r2SCAN run on monoclinic Ag2Ga2Te3S in #5 finished: volume of the unit cell = 450.2 Å³, number of formula units Z = 2